First-principles data

monoclinic Na2MoS4 (P2_1/m, no. 11) was studied in r²SCAN+rVV10 shifted to the HSE06 gap, where its refractive index n for 589 nm light polarised at 29° to the c axis equals 2.92, its principal refractive index at 589 nm (11° from a) equals 2.92 and its refractive index for 589 nm light polarised parallel to the b-axis equals 3.01.
Within r²SCAN+rVV10 shifted to the HSE06 gap, C8H7CdFO6 (P-1) is found to have a principal refractive index at 589 nm (22° from a) of 1.61, a refractive index n at 37° from [010] (λ = 589 nm) of 1.83 and a refractive index n for 589 nm light polarised at 27° to the c axis of 1.86.
monoclinic Cu2(SO4)3 (C2/c, no. 15) was studied in r²SCAN shifted to the HSE06 gap, where its refractive index n for 589 nm light polarised at 27° to the c axis equals 2.35, its refractive index for 589 nm light polarised parallel to the b-axis equals 4.41 and its principal refractive index at 589 nm (62° from a) equals 4.65.
Within r²SCAN+rVV10 shifted to the HSE06 gap, monoclinic K3Bi2PuSe6 (C2/m, no. 12) is found to have a RI (λ = 589 nm, ⊥ ab plane) of 2.48, a refractive index along the a axis at 589 nm of 2.73 and a refractive index for 589 nm light polarised parallel to the b-axis of 2.74.
Within r²SCAN+rVV10 shifted to the HSE06 gap, rhombohedral Pm6US12 (R-3, no. 148) is found to have a n(E ⊥ c) at 589 nm of 2.79 and a c-axis refractive index at 589 nm of 2.71.
Within r²SCAN+rVV10 shifted to the HSE06 gap, orthorhombic BiSF (Pnma, no. 62) is found to have a refractive index along the a axis at 589 nm of 3.15, a refractive index for 589 nm light polarised parallel to the b-axis of 3.10 and a c-axis refractive index at 589 nm of 2.99.
tetragonal Ca2IClF2 (P4mm, no. 99) was studied in r²SCAN+rVV10 shifted to the HSE06 gap, where its n(E ⊥ c) at 589 nm equals 1.89 and its c-axis refractive index at 589 nm equals 1.83.
tetragonal Na5TbW4O16 (I4_1/a, no. 88) was studied in r²SCAN shifted to the HSE06 gap, where its n(E ⊥ c) at 589 nm equals 1.86 and its c-axis refractive index at 589 nm equals 1.87.
orthorhombic Ba2BeUS5 (Cmc2_1, no. 36) was studied in r²SCAN+rVV10 shifted to the HSE06 gap, where its refractive index along the a axis at 589 nm equals 2.96, its refractive index for 589 nm light polarised parallel to the b-axis equals 2.38 and its c-axis refractive index at 589 nm equals 2.29.
monoclinic ordered Rb1.5Na0.5CuCl4 (C2/m, no. 12) was studied in r²SCAN+rVV10 shifted to the HSE06 gap, where its principal refractive index at 589 nm (47° from a) equals 1.71, its refractive index n for 589 nm light polarised at 42° to the c axis equals 1.81 and its refractive index for 589 nm light polarised parallel to the b-axis equals 1.97.
Within r²SCAN shifted to the HSE06 gap, rhombohedral Ba2La2ZnW2O12 (R-3, no. 148) is found to have a n(E ⊥ c) at 589 nm of 2.21 and a c-axis refractive index at 589 nm of 2.12.
Within r²SCAN shifted to the HSE06 gap, BaNiIO6 (P312) is found to have a n(E ⊥ c) at 589 nm of 2.34 and a c-axis refractive index at 589 nm of 1.94.
rhombohedral Zn2InSbO6 (R3, no. 146) was studied in r²SCAN shifted to the HSE06 gap, where its n(E ⊥ c) at 589 nm equals 2.03 and its c-axis refractive index at 589 nm equals 2.00.
tetragonal CaHfO3 (I4/mcm, no. 140) was studied in r²SCAN shifted to the HSE06 gap, where its n(E ⊥ c) at 589 nm equals 1.98 and its c-axis refractive index at 589 nm equals 2.01.
triclinic C18H16N2O (P-1, no. 2) was studied in r²SCAN+rVV10 shifted to the HSE06 gap, where its refractive index n at 35° from [010] (λ = 589 nm) equals 1.62, its principal refractive index at 589 nm (38° from a) equals 1.89 and its refractive index n for 589 nm light polarised at 46° to the c axis equals 2.46.
Within r²SCAN+rVV10 shifted to the HSE06 gap, monoclinic C7H11NO4 (P2_1, no. 4) is found to have a refractive index n for 589 nm light polarised at 36° to the c axis of 1.57, a refractive index for 589 nm light polarised parallel to the b-axis of 1.66 and a principal refractive index at 589 nm (44° from a) of 1.70.
Within r²SCAN+U shifted to the HSE06 gap, RbCeTa2O7 (P4/mmm) is found to have a n(E ⊥ c) at 589 nm of 1.94 and a c-axis refractive index at 589 nm of 1.99.
Within r²SCAN+rVV10 shifted to the HSE06 gap, monoclinic ordered Ba0.5Sr0.25Ca0.25Te (P2/m, no. 10) is found to have a refractive index for 589 nm light polarised parallel to the b-axis of 2.56, a refractive index along the a axis at 589 nm of 2.56 and a RI (λ = 589 nm, ⊥ ab plane) of 2.58.
Cs3Cm(PO4)2 (P-3m1) was studied in r²SCAN shifted to the HSE06 gap, where its n(E ⊥ c) at 589 nm equals 1.68 and its c-axis refractive index at 589 nm equals 1.66.
Within r²SCAN+rVV10 shifted to the HSE06 gap, KHg5Cl11 (C2/m) is found to have a principal refractive index at 589 nm (6° from a) of 1.86, a refractive index for 589 nm light polarised parallel to the b-axis of 1.87 and a RI at 589 nm (close to the ab-plane normal) of 2.14.
triclinic C11H17FN8O3 (P-1, no. 2) was studied in r²SCAN+rVV10 shifted to the HSE06 gap, where its refractive index n for 589 nm light polarised at 56° to the c axis equals 1.48, its refractive index n for 589 nm light polarised at 41° to the c axis equals 1.85 and its refractive index n at 30° from [010] (λ = 589 nm) equals 1.95.
monoclinic FrEuPS4 (P2_1/m, no. 11) was studied in r²SCAN+rVV10 shifted to the HSE06 gap, where its refractive index n for 589 nm light polarised at 40° to the c axis equals 2.15, its principal refractive index at 589 nm (18° from a) equals 2.24 and its refractive index for 589 nm light polarised parallel to the b-axis equals 2.28.
Within r²SCAN+U shifted to the HSE06 gap, Mg2Cr3O8 (P63mc) is found to have a n(E ⊥ c) at 589 nm of 3.01 and a c-axis refractive index at 589 nm of 2.31.
CaHAsO4·2H2O (Cc) was studied in r²SCAN+rVV10 shifted to the HSE06 gap, where its refractive index n for 589 nm light polarised at 43° to the c axis equals 1.61, its principal refractive index at 589 nm (11° from a) equals 1.63 and its refractive index for 589 nm light polarised parallel to the b-axis equals 1.64. In experiments on it, the refractive index is 1.589 (pharmacolite, monoclinic, at 589 nm).